First-principles data

Calculations on TaCs3O8 in I-42m with SevenNet-l3i5+D3(BJ) (machine-learned potential) yield a unit cell volume (Z = 2) of 464.2 Å³.

Calculations on Zr2Si2TeSe in P4mm with DFT (r2SCAN) yield a unit cell volume of 125.5 Å³ and a number of formula units Z of 1.

With DFT (PBEsol), we obtain for La2CSe in P6_3/mmc a unit cell volume of 192.7 Å³ and a number of atoms in the cell of 8.

With DFT (r2SCAN), we obtain for Nb3Cu5 in P4/mmm a unit cell volume of 111.7 Å³ and a number of atoms in the cell of 8.

Calculations on BiAgMgSr in F-43m with SCAN yield a unit cell volume of 429.9 Å³, a number of formula units Z of 4 and a volume per atom of 26.87 Å³.

With DFT (PBEsol), we obtain for ScCaB4 in P6/mmm a unit cell volume (6 atoms) of 64.99 Å³.

With DFT (r2SCAN), we obtain for CoSr2SbO6 in P-1 a unit cell volume of 123.9 Å³ and a number of formula units Z of 1.

With DFT (r2SCAN), we obtain for Lu2CaS3 in P-3m1 a unit cell volume of 122.0 Å³ and a number of formula units Z of 1.

With DFT (r2SCAN), we obtain for Cu4Mg3 in I4/mmm a unit cell volume (Z = 2) of 210.7 Å³.

With DFT (r2SCAN), we obtain for IrGe in P2_13 a unit cell volume of 116.7 Å³ and a number of atoms in the cell of 8.

Calculations on Al2In2PSb3 in R3m with hybrid DFT (HSE06) yield a unit cell volume (hexagonal axes) of 712.3 Å³, a number of formula units Z of 3 and a volume per atom of 29.68 Å³.

Calculations on ZrTaNb in P3m1 with DFT (PBEsol) yield a unit cell volume of 56.63 Å³ and a number of formula units Z of 1.